Simulation summary

1. In2BPSb2 (I-4m2): PET-OMAD-S (machine-learned potential) heat of formation 0.18 eV/atom
2. tetragonal Cs₂CdBr₂Cl₂ (I4/mmm, tetragonal): r2SCAN+rVV10 heat of formation -1.85 eV/atom
3. cubic Li₂RhAl (Fm3̄m, cubic): r2SCAN heat of formation -0.24 eV/atom
4. Li3P3O3N4 (P-6): r2SCAN heat of formation -1.49 eV/atom
5. V2CO (R-3m): PBEsol heat of formation -1.27 eV/atom
6. Lu2ZrO4(SeO4) (I-4): r2SCAN heat of formation -2.80 eV/atom
7. hexagonal ScNiP (P6̄m2, hexagonal): r2SCAN heat of formation -1.26 eV/atom
8. trigonal Ir₂AlSi₂ (P3̄m1, trigonal): r2SCAN+rVV10 heat of formation -0.64 eV/atom
9. orthorhombic CsSnCl₃ (Pna2₁, orthorhombic): r2SCAN heat of formation -1.63 eV/atom
10. monoclinic CsFeRu₂O₈ (C2/m, monoclinic): r2SCAN+U heat of formation -1.27 eV/atom
11. orthorhombic CuMn₂O₄ (Imma, orthorhombic): r2SCAN+U heat of formation -1.65 eV/atom
12. orthorhombic Y₅Co₂Te₂ (Cmcm, orthorhombic): r2SCAN heat of formation -0.78 eV/atom